First-principles data

Zr2CoSi in P21/m was studied in r²SCAN, where its convex hull distance ΔE_hull equals 86 meV per atom, its E_coh equals 5.80 eV/atom, its electronic density of states at the Fermi level N(EF) equals 0.87 per eV per atom, its unrenormalized Sommerfeld coefficient γ0 equals 8.20 mJ/(mol K²) and its ρ_calc equals 6.43 g/cm^3.
Within r²SCAN, Li2MnScS4 in P2/m is found to have a convex hull distance ΔE_hull of 29 meV per atom, an E_coh of 4.34 eV/atom, an electronic density of states at the Fermi level N(EF) of 0.20 per eV per atom, an unrenormalized Sommerfeld coefficient γ0 of 3.76 mJ/(mol K²) and a ρ_calc of 2.94 g/cm^3.
ZrFe4B4 in P42/nmc was studied in r²SCAN, where its convex hull distance ΔE_hull equals 210 meV per atom, its E_coh equals 5.76 eV/atom, its electronic density of states at the Fermi level N(EF) equals 0.31 per eV per atom, its unrenormalized Sommerfeld coefficient γ0 equals 6.57 mJ/(mol K²) and its ρ_calc equals 7.08 g/cm^3.
V5W7 in C2/m was studied in r²SCAN, where its convex hull distance ΔE_hull equals 12 meV per atom, its E_coh equals 6.67 eV/atom, its electronic density of states at the Fermi level N(EF) equals 0.60 per eV per atom, its unrenormalized Sommerfeld coefficient γ0 equals 17.0 mJ/(mol K²), its ρ_calc equals 14.46 g/cm^3 and its formation energy with SOC equals -0.068 eV/atom.
antiperovskite Co3CuN was studied in r²SCAN, where its vibrational contribution to the entropy at 50 K equals 6.5 J/(mol K), its vibrational contribution to the entropy at 100 K equals 33.0 J/(mol K), its vibrational contribution to the entropy at 200 K equals 85.5 J/(mol K), its vibrational contribution to the entropy at 298 K equals 124.0 J/(mol K), its vibrational contribution to the entropy at 600 K equals 202.5 J/(mol K) and its vibrational contribution to the entropy at 1000 K equals 264.0 J/(mol K).
Zr5Te6 in P-3m1 was studied in r²SCAN+rVV10, where its vibrational contribution to the entropy at 50 K equals 57 J/(mol K), its vibrational contribution to the entropy at 100 K equals 164 J/(mol K), its vibrational contribution to the entropy at 200 K equals 323 J/(mol K), its vibrational contribution to the entropy at 298 K equals 427 J/(mol K), its vibrational contribution to the entropy at 600 K equals 615 J/(mol K) and its vibrational contribution to the entropy at 1000 K equals 755 J/(mol K).
Sc4Ag2AuIn in R-3m was studied in r²SCAN, where its convex hull distance ΔE_hull equals 9 meV per atom, its E_coh equals 3.97 eV/atom, its electronic density of states at the Fermi level N(EF) equals 0.69 per eV per atom, its unrenormalized Sommerfeld coefficient γ0 equals 12.96 mJ/(mol K²), its ρ_calc equals 7.21 g/cm^3 and its formation energy with SOC equals -0.522 eV/atom.
GeSiC2 in R3m was studied in r²SCAN, where its minimum optical phonon frequency ω_min at the Γ point (imaginary modes negative) equals 215.8 cm⁻¹, its linear CTE α_avg (300 K) equals 2.939 ppm/K, its basal-plane linear expansion coefficient α⊥ at 300 K equals 2.945 ppm/K, its αc at 300 K equals 2.928 ppm/K, its mean Gruneisen parameter ⟨γ⟩ (300 K) equals 0.827 and its molar heat capacity at constant pressure and 300 K equals 59.44 J/(mol K).
TiTa5Mn6 in Cmmm was studied in r²SCAN, where its convex hull distance ΔE_hull equals 0.0 meV per atom, its E_coh equals 5.45 eV/atom, its electronic density of states at the Fermi level N(EF) equals 0.40 per eV per atom, its unrenormalized Sommerfeld coefficient γ0 equals 11.3 mJ/(mol K²), its ρ_calc equals 12.74 g/cm^3 and its formation energy with SOC equals -0.143 eV/atom.
NiZnGa4 in P4/mcc was studied in r²SCAN, where its convex hull distance ΔE_hull equals 87 meV per atom, its E_coh equals 3.01 eV/atom, its electronic density of states at the Fermi level N(EF) equals 0.35 per eV per atom, its unrenormalized Sommerfeld coefficient γ0 equals 4.98 mJ/(mol K²) and its ρ_calc equals 7.28 g/cm^3.
BaPd3Rh4O12 in Im-3 was studied in r²SCAN, where its convex hull distance ΔE_hull equals 60 meV per atom, its E_coh equals 4.53 eV/atom, its electronic density of states at the Fermi level N(EF) equals 0.50 per eV per atom, its unrenormalized Sommerfeld coefficient γ0 equals 23.6 mJ/(mol K²) and its ρ_calc equals 8.02 g/cm^3.
Within r²SCAN, BaTl2 in P63/mmc is found to have a convex hull distance ΔE_hull of 0.0 meV per atom, an E_coh of 2.58 eV/atom, an electronic density of states at the Fermi level N(EF) of 0.12 per eV per atom, an unrenormalized Sommerfeld coefficient γ0 of 0.84 mJ/(mol K²), a ρ_calc of 8.73 g/cm^3 and a formation energy with SOC of -0.566 eV/atom.